Q: What does PBEsol give for rock-salt ZrN?
A: The elastic constant C44 is 121.0 GPa, the Poisson's ratio (Hill average) is 0.253, the longitudinal speed of sound in a polycrystal is 8.078 km/s, the transverse speed of sound in a polycrystal is 4.644 km/s and the elastic Debye temperature is 674.3 K.
Experiment gives it a C44 of 138 GPa (rock salt), a Poisson's ratio of 0.25 and a Debye temperature of 515 K (calorimetric).